Simulation summary

When RbPH<sub>2</sub> (P2<sub>1</sub>/m, monoclinic) is calculated with r2SCAN, the density is 2.14 g/cm³, the energy above competing phases is -50 meV/atom and the cohesive energy is 2.56 eV/atom.